Computed values

We ran vdW-DF2 on Mg3SnO in Pm-3m (in the Mg3GeO lattice) and found that its lowest optical phonon at the zone centre (negative if imaginary) is 172.1 cm⁻¹.
We ran GGA-PBEsol on TaPd2 in Immm (-1.5% isotropic strain within the (100) plane) and found that its lowest optical phonon at the zone centre (negative if imaginary) is 124.9 cm⁻¹.
When Hf3Te2Se in R32 is calculated with vdW-DF3-opt2, the lowest optical phonon at the zone centre (negative if imaginary) is 88.50 cm⁻¹.
We ran r2SCAN+D3(BJ) on LaCl2I in R-3m (remark: doubtful) and found that its lowest optical phonon at the zone centre (negative if imaginary) is 37.04 cm⁻¹.
When Rb4SSe in P4/mmm is calculated with HSE03+SOC, the lowest optical phonon at the zone centre (negative if imaginary) is 45.61 cm⁻¹.
We ran GGA-PBEsol on InAl3Ga2N6 in Cm (+3% isotropic strain within the (001) plane) and found that its lowest optical phonon at the zone centre (negative if imaginary) is 139.0 cm⁻¹, its mean electronic relative permittivity is 5.653 and its long-wavelength refractive index (mean over directions) is 2.377.
We ran r²SCAN on Na2CaSnSTe3 in Cm and found that its lowest optical phonon at the zone centre (negative if imaginary) is 32.27 cm⁻¹, its mean electronic relative permittivity is 4.545 and its long-wavelength refractive index (mean over directions) is 2.132.
We ran r²SCAN on Zn3SSe2 in P3m1 and found that its lowest optical phonon at the zone centre (negative if imaginary) is 34.75 cm⁻¹, its mean lattice thermal conductivity at 300 K is 13.67 W/(m K), its lattice thermal conductivity across the c axis at 300 K is 15.06 W/(m K) and its mean lattice thermal conductivity at 300 K with a single isotope of each element is 14.21 W/(m K).
When FrKCl2 in R-3m is calculated with GGA-PBEsol, the lowest optical phonon at the zone centre (negative if imaginary) is 60.49 cm⁻¹, the mean electronic relative permittivity is 2.552, the long-wavelength refractive index (mean over directions) is 1.597 and the birefringence (extraordinary less ordinary index) is 0.006.
When TaPd2Pt in P4/mmm (in the VPd2Pt lattice) is calculated with r²SCAN, the lowest optical phonon at the zone centre (negative if imaginary) is 120.4 cm⁻¹.
We ran SevenNet-0 (machine-learned potential) on Ir7Ni3 in C2/m and found that its lowest optical phonon at the zone centre (negative if imaginary) is 53.71 cm⁻¹.
We ran DFT-LDA on ZrSe2 (zirconium diselenide) in P63mc and found that its lowest optical phonon at the zone centre (negative if imaginary) is 17.78 cm⁻¹.
When Mg3TiRh4 in R-3m is calculated with GGA-PBEsol, the lowest optical phonon at the zone centre (negative if imaginary) is 116.7 cm⁻¹, the resistivity from phonons at 300 K (in the basal plane) is 6.599 μΩ cm, the resistivity from phonons at 300 K (along c) is 7.646 μΩ cm, the electron-phonon coupling constant λ is 0.157 and the electrons' mean free path at 300 K is 17.12 nm.
When InAl2B2N5 in Imm2 is calculated with PET-OMat-S (machine-learned potential), the lowest optical phonon at the zone centre (negative if imaginary) is 132.4 cm⁻¹.
When MgCuAl4 in C2/m is calculated with GGA-PBEsol, the lowest optical phonon at the zone centre (negative if imaginary) is 59.42 cm⁻¹.
When MgZnS2 in I-42d (under uniaxial strain of +2% in the [110] direction) is calculated with r²SCAN, the lowest optical phonon at the zone centre (negative if imaginary) is 104.3 cm⁻¹.
When Kr (krypton) in Pm-3n (P = 6 GPa) is calculated with optPBE-vdW, the lowest optical phonon at the zone centre (negative if imaginary) is 44.20 cm⁻¹.
We ran r²SCAN on Cd2Ag3 in Immm (under uniaxial strain of -3% in the [001] direction) and found that its lowest optical phonon at the zone centre (negative if imaginary) is 44.43 cm⁻¹.
We ran r²SCAN on CdHgSTe in R3m (-2.4% isotropic strain within the (10-10) plane) and found that its lowest optical phonon at the zone centre (negative if imaginary) is 10.40 cm⁻¹.
When CoNiCuAl2 in P3m1 (+4.5% shear strain between [0001] and [1-100]) is calculated with PET-OMat-S (machine-learned potential), the lowest optical phonon at the zone centre (negative if imaginary) is 129.3 cm⁻¹.
We ran GGA-PBEsol on BaReF6 in R-3m and found that its lowest optical phonon at the zone centre (negative if imaginary) is -37.94 cm⁻¹.
When C2H8N4O3 in P21/c (at 1 GPa) is calculated with rVV10, the lowest optical phonon at the zone centre (negative if imaginary) is 57.51 cm⁻¹.
When NiCuAg3 in Cm (at 4 GPa) is calculated with EAM (force field), the lowest optical phonon at the zone centre (negative if imaginary) is 108.1 cm⁻¹.
We ran HSE on NaRuF6 in R-3 (remark: doubtful: it relaxed to a cell whose proportions differ from the given one's by over 8%) and found that its lowest optical phonon at the zone centre (negative if imaginary) is 33.23 cm⁻¹.